With DFT-r2SCAN, we obtain for the W-Mo-Cr compound W2MoCr [P4/mmm] a sizes of spin moments (with spin-orbit coupling, Cr) of 0.17 μB and a net spin moment (with spin-orbit coupling) of 0.10 μB per formula unit.

Calculations on the Mn-Ru-Al-Ga compound Mn2RuAl2Ga [I4mm] with PET-OMat-S (machine-learned potential) yield a highest zone-centre vibration of the computed cell of 350.4 cm⁻¹.

Calculations on the cobalt manganese iron oxide CoMnFeO4 [P4122] with r²SCAN+U yield an effective density of valence states at 300 K of 3.4e+19 per cm³, a distance to the next valence band of its spin of 0.44 eV and a distance to the valence top of the other spin of 1.44 eV.

With DFT-r2SCAN, we obtain for the Mg-Co-Ir-Al compound MgCoIrAl [F-43m] a log moment slope with log volume of 2.00 and a hydrostatic bulk modulus of 149 GPa.